Compound	Symmetry	Case	Theory	Remark	Result
Sc3Ru3Ge2Si	P-62m	-	DFT-r2SCAN	-	color coordinate L* 76; color coordinate a* 5; color parameter b* 2; CIELAB chroma C* 6
Mg3(SO4)2(SeO4)	Cmcm	-	r2SCAN+U, scaled to measurement	-	photoluminescence (PL) emission energy of divalent manganese from r2SCAN with a Hubbard U correction 1.80 eV
C6H5BrN2O2	Pna21	-	r2SCAN+rVV10 shifted to the HSE06 gap	-	n (E ∥ a, λ = 589 nm) 2.13; refractive index n along [010] at λ = 589 nm 2.46; c-axis refractive index at 589 nm 1.75
Co(0001) on MgTiO3(0001) (ilmenite structure)	-	-	r2SCAN+rVV10	this method failed a lab check: a work of adhesion's change between two substrates	work of separation 0.85 J/m2; work of adhesion (limited to the metal's work of cohesion) 0.85 J/m2; θc 132 degrees
a-HfO2–largely disordered Ca3Tc interface, with 2 O/nm² at the interface	-	-	DFT-r2SCAN	a learned potential made the glass	work function of the metal surface exposed by separating the interface 2.904 eV; unrelaxed Wad 3.452 J/m2
NbPd12Al3	P4/mmm	-	DFT-r2SCAN	-	Nb-4d N(EF) per eV per Nb atom 0.39; Pd-4d N(EF) per eV per Pd atom 0.45; Al-3p N(EF) per eV per Al atom 0.14
D024 HfPd3	P63/mmc	-	r2SCAN+SOC	The undoped crystal's own electrons and holes change the coefficient by 10 μV/K or more up to 10²¹ per cm³ at 300 K, up to 10²¹ at 600 K and up to 10²¹ at 900 K, and the second set's often at heavier doping and lower temperature too. Those values hang on the overlap, and on giving electrons and holes the same relaxation time. HSE06 gives these bands no gap	intrinsic a-axis conductivity normalised by the relaxation time τ at 300 K 140 ×10¹⁸ per Ω m s; intrinsic a-axis conductivity normalised by the relaxation time τ at 600 K 140 ×10¹⁸ per Ω m s; intrinsic a-axis conductivity normalised by the relaxation time τ at 900 K 140 ×10¹⁸ per Ω m s; undoped electrical conductivity over relaxation time along the c axis at 300 K 190 ×10¹⁸ per Ω m s; undoped electrical conductivity over relaxation time along the c axis at 600 K 190 ×10¹⁸ per Ω m s; undoped electrical conductivity over relaxation time along the c axis at 900 K 190 ×10¹⁸ per Ω m s
SrInI3	Cmcm	-	r2SCAN+rVV10	-	calculated lowest direct bandgap including spin-orbit interaction 3.16 eV
In4S3	Pnnm	holes	r2SCAN+SOC	The undoped crystal's own electrons and holes change the coefficient by 10 μV/K or more up to 10¹⁸ per cm³ at 900 K, and the second set's often at heavier doping and lower temperature too. Those values hang on the gap, and on giving electrons and holes the same relaxation time. r2SCAN usually makes a gap too narrow. HSE06 gives these bands a gap of 1.03 eV	Seebeck coefficient (1e+18 cm⁻³ doping, 300 K) 403 uV/K; Seebeck coefficient (1e+19 cm⁻³ doping, 300 K) 211 uV/K; Seebeck coefficient (1e+20 cm⁻³ doping, 300 K) 79 uV/K
Sc6SbAs2Se3	C2/m	-	DFT-r2SCAN	-	reflectivity at 450 nm 33 %; reflectivity at 550 nm 30 %; reflectivity at 633 nm 29 %; reflectivity at 650 nm 29 %
SnSi7C2Ge6	Imm2	-	DFT-PBEsol	-	electronic DOS in a window of about ±0.4 eV centered on the Fermi energy 0.231 states/eV per atom
film of ThNiSn(110) on CuInS2(110)	-	-	r2SCAN+rVV10	-	work of separation 1.74 J/m2; minimum distance across the interface d_min 2.42 Å; interface dipole potential step ΔV -1.11 eV